Compound, Space group, System, Functional, Remark, Mean electron effective mass [m_e]
InAl2P2As, I-4m2, -, DFT (PBEsol), doubtful, 0.33
MgSe2TeZn2, "P3m1, no. 156", on the lattice of CdZn2Se2Te, DFT (PBEsol), -, 0.11